Calculated properties

crystal, space group, system, theory, binding energy of one added Cu atom [eV], volume that one added Cu atom takes up [Å³], change of the cell's net moment with one Cu atom added [μB]
Hf2ZrN2 (hafnium zirconium nitride), "R-3m, rhombohedral", Cu in an interstitial position, DFT (r2SCAN), -2.54, 14.3, 0.00